Simulation summary

crystal  symmetry  system  theory  remark  maximum zone-center phonon frequency (no LO-TO splitting) [cm^-1]
BiZnSrNa  F$\bar{4}$3m  keeping the NaSrHgBi lattice  r2SCAN  without LO-TO splitting  129